Simulation summary

Task: estimate the r²SCAN result for trigonal hafnium iridium silicide (HfIr3Si2) (space group #164).
Answer: total spin moment 0.00 μB/formula unit

Task: estimate the r²SCAN+rVV10 result for triclinic strontium tin nitride (Sr4SnN4) (space group #2).
Answer: magnetic moment 0.00 μB/formula unit

Task: estimate the r²SCAN+rVV10 result for tetragonal thallium lead chloride (TlPb2Cl6) (space group #136).
Answer: net magnetic moment 0.00 μB/formula unit

Task: estimate the PBEsol result for GdGa3B3 (space group R3m) (remark: another spin order may be lower).
Answer: magnetic moment 6.79 μB/formula unit

Q: What does r²SCANh give for monoclinic CuAgSiS3 (space group #9)?
A: The net magnetisation per formula unit is 0.00 μB.

Task: estimate the r²SCAN result for monoclinic calcium gallium phosphide (CaGa2P2) (space group #10).
Answer: net moment per formula unit 0.00 μB

Q: What does r²SCAN+rVV10 give for cubic thallium vanadium sulfide (Tl3VS4) (space group #217)?
A: The total magnetic moment is 0.00 μB per formula unit.

Task: estimate the r²SCAN result for tetragonal AlCuGeTe4 (space group #82).
Answer: magnetic moment 0.00 μB/formula unit

Task: estimate the rev-vdW-DF2 result for tetragonal tantalum selenide (Ta5Se2) (space group #139).
Answer: total spin moment 0.00 μB/formula unit

Task: estimate the r²SCAN result for triclinic CuMn2P3O12 (space group #2).
Answer: net moment 0.00 μB/formula unit

Q: What does r²SCAN+U give for rhombohedral lithium nickel iron oxide (LiNiFe4O8) (space group #160)?
A: The net moment per formula unit is 7.0 μB.

Q: What does r²SCAN+U give for monoclinic cobalt palladium zirconium oxide (CoPd2ZrO6) (space group #12) (remark: the magnetic order is undecided)?
A: The total spin moment per formula unit is 0.00 μB.

Task: estimate the LDA result for triclinic ZnCoI3Br (space group #1) (remark: another spin order may be lower).
Answer: magnetic moment 3.0 μB per formula unit

Task: estimate the r²SCAN result for tetragonal Fe5Rh2Pt intermetallic (space group #139).
Answer: net moment 18.17 μB/formula unit

Q: What does HSE06 give for monoclinic indium chromium sulfide (InCr5S8) (space group #12) (remark: other calculations of this phase find no net moment)?
A: The total spin moment is 15.00 μB per formula unit.

Q: What does r²SCAN+U give for double perovskite PtCoLa2O6?
A: The net moment per formula unit is 0.00 μB.

Q: What does r²SCAN+rVV10 give for stannite-type SnCdCu2Te4?
A: The net magnetic moment is 0.00 μB per formula unit.

Task: estimate the PBEsol result for L12 PtNi3 (space group Pm-3m).
Answer: net magnetic moment 2.49 μB per formula unit

Task: estimate the r²SCAN+U result for monoclinic strontium tungsten oxide (SrW2O6) (space group #12).
Answer: magnetic moment 2.00 μB per formula unit

Q: What does r²SCAN+U give for NiMn(PO4)2 (space group P21/m)?
A: The magnetic moment is 0.00 μB per formula unit.

Q: What does r²SCAN give for orthorhombic MnAu2Al intermetallic (space group #47)?
A: The magnetic moment is 0.00 μB per formula unit.

Q: What does vdW-DF3-opt2 give for trigonal Bi2Ge2Te5?
A: The magnetic moment per formula unit is 0.00 μB.

Q: What does PBEsol give for monoclinic magnesium cobalt nickel oxide (Mg4CoNiO6) (space group #12) (remark: another spin order may be lower)?
A: The net magnetic moment is 5.00 μB/formula unit.

Q: What does AM05 give for tetragonal GeNi2O4 (space group #121) (remark: another spin order may be lower)?
A: The total spin moment is 4.00 μB per formula unit.

Task: estimate the r²SCAN+rVV10 result for CaC2-II (space group C2/c).
Answer: net magnetic moment 0.00 μB per formula unit

Q: What does PBEsol give for CsVI3 (space group P63/mmc) (remark: other calculations of this phase find no net moment)?
A: The total magnetic moment is 3.0 μB per formula unit.

Q: What does LDA give for B2 FeCo?
A: The net magnetic moment is 4.34 μB per formula unit.

Task: estimate the r²SCAN result for rhombohedral Th6Pd5Au3 intermetallic (space group #146).
Answer: net magnetic moment 0.00 μB/formula unit

Q: What does r²SCAN give for cubic Sc12Co6Ga intermetallic (space group #204)?
A: The total magnetic moment is 0.89 μB/formula unit.

Task: estimate the r²SCAN result for tetragonal Ge2SbO6 (space group #136).
Answer: total magnetic moment 0.00 μB/formula unit

Q: What does HSE06 give for monoclinic Nb6TiTl12Na2O24 (space group #12)?
A: The net magnetic moment is 0.00 μB per formula unit.

Q: What does r²SCAN+D3(BJ) give for monoclinic vanadium palladium telluride (VPdTe4) (space group #8) (remark: other calculations of this phase find no net moment)?
A: The total spin moment per formula unit is 1.09 μB.